First-principles data

Task: estimate the r2SCAN result for Ta12Au2N11 (space group No. 194).
Answer: volume of the conventional unit cell 579.0 Å³, number of atoms in the cell 50 and volume per atom 11.58 Å³

Task: estimate the MACE-MPA-0 (machine-learned potential) result for SnSiO4 (space group No. 4).
Answer: volume of the conventional unit cell 225.0 Å³ and number of formula units Z 2

Task: estimate the PBEsol result for NbHfBaNaO6 (space group No. 216).
Answer: volume of the conventional unit cell 536.5 Å³ and number of formula units Z 4

Task: estimate the r2SCAN result for TiNb2O6 (space group No. 15).
Answer: volume of the conventional unit cell 395.5 Å³, number of atoms in the cell 36 and volume per atom 10.99 Å³